Simulation summary

Cs₂UF₈ (space group No. 44) was studied in r²SCAN, where its Cs 5p PDOS per atom integrated over occupied states equals 5.9, its VBM-referenced center of mass of the occupied Cs 5p partial DOS equals -4.03 eV, its U 6d PDOS per atom integrated over occupied states equals 1.3, its VBM-referenced center of mass of the occupied U 6d partial DOS equals -2.66 eV, its U 5f PDOS per atom integrated over occupied states equals 2.2 and its VBM-referenced center of mass of the occupied U 5f partial DOS equals -1.72 eV. Within r²SCAN, AsAtO5 (space group Cc) is found to have an O 2p PDOS per atom integrated over occupied states of 4.9 and a VBM-referenced center of mass of the occupied O 2p partial DOS of -2.62 eV. Within r2SCAN+rVV10, KLaSe₂ (space group No. 166) is found to have a K 3p PDOS per atom integrated over occupied states of 6.0, a VBM-referenced center of mass of the occupied K 3p partial DOS of -12.74 eV, a La 5d PDOS per atom integrated over occupied states of 1.7, a La 4f PDOS per atom integrated over occupied states of 0.2, a VBM-referenced center of mass of the occupied La 4f partial DOS of -0.58 eV and a Se 4p PDOS per atom integrated over occupied states of 4.9. Within r2SCAN+rVV10, Fr₄RuO₄ (space group No. 87) is found to have a Ru 4d PDOS per atom integrated over occupied states of 6.0, a VBM-referenced center of mass of the occupied Ru 4d partial DOS of -3.05 eV, an O 2p PDOS per atom integrated over occupied states of 5.1 and a VBM-referenced center of mass of the occupied O 2p partial DOS of -2.61 eV.